Simulation summary

Q: What does r2SCAN give for PrZr₂F₁₁ (Ibam, orthorhombic)?
A: The electronic permittivity is 2.32, the ionic permittivity is 5.52, the refractive index is 1.52, the birefringence is 0.035, the reflectance below the gap is 0.043 and the electronic polarisability is 15.9 Å³ per formula unit.

As measured, Mg3Al2Si3O12 (Ia-3d) has a refractive index of 1.714 (garnet (pyrope), at 589 nm, pure synthetic).
Q: What does r2SCAN give for Mg₃Al₂Si₃O₁₂ (Ia-3d, cubic)?
A: The electronic permittivity is 2.91, the ionic permittivity is 10.2, the refractive index is 1.71, the birefringence is 0.000, the reflectance below the gap is 0.068 and the electronic polarisability is 17.4 Å³ per formula unit.

Q: What does HSE06 give for Sr₂TmTaO₆ (P2₁/c, monoclinic)?
A: The electronic permittivity is 3.84, the refractive index is 1.96, the birefringence is 0.008, the reflectance below the gap is 0.105 and the electronic polarisability is 16.0 Å³ per formula unit.

Q: What does r2SCAN give for Na5Ho4Si4O16F (I-4)?
A: The electronic permittivity is 2.96, the ionic permittivity is 8.35, the refractive index is 1.72, the birefringence is 0.014, the reflectance below the gap is 0.070 and the electronic polarisability is 33.5 Å³ per formula unit.